Computed values

At the a hydrogen-like model (on r²SCAN+rVV10's band mass) level, interstitial C in Ge2TeSe [Pm] (remark: a hydrogen-like estimate) shows an EA − EV of 0.00 eV and a depth of the deepest CTL from the closest band edge of 0.00 eV.
According to r²SCAN+rVV10, against HSE06's band edges, Hf on Ta's site in TaTeCl9 [C2/c] has an EA − EV of 1.64 eV and a depth of the deepest CTL from the closest band edge of 1.64 eV.
According to r²SCAN, against HSE06's band edges, Sb on Se's site in ZnBe2Se3 [Cc] has an EA − EV of 1.42 eV and a depth of the deepest CTL from the closest band edge of 1.42 eV.
According to a hydrogen-like model (on r²SCAN's band mass), Ga on the Si site (GaSi) in 2H-silicon carbide [P6_3mc] (remark: a hydrogen-like estimate) has an EA − EV of 0.16 eV and a depth of the deepest CTL from the closest band edge of 0.16 eV.
According to a hydrogen-like model (on r²SCAN+rVV10's band mass), Cd on the In site (CdIn) in InAl2As3 [Cc] (remark: a hydrogen-like estimate) has an EA − EV of 0.04 eV and a depth of the deepest CTL from the closest band edge of 0.04 eV.
According to r²SCAN, against HSE06's band edges, Rb on the Sr site (RbSr) in ordered Sr0.5Ca1.5PI [R-3m] has an EA − EV of 0.79 eV, an acceptor-related emission peak energy of 1.23 eV and a classical capture barrier of 1.03 eV.
At the r²SCAN+rVV10, against HSE06's band edges level, Au on Pb's site in Cs2PbO2 [P-1] shows an EA − EV of 1.22 eV and a depth of the deepest CTL from the closest band edge of 1.22 eV.
At the r²SCAN, against HSE06's band edges level, Ca on the Al site (CaAl) in Al17O21N3 [P1] shows an EA − EV of 2.24 eV, a depth of the deepest CTL from the closest band edge of 2.24 eV, a defect emission peak energy of 2.51 eV and a classical capture barrier of 1.40 eV.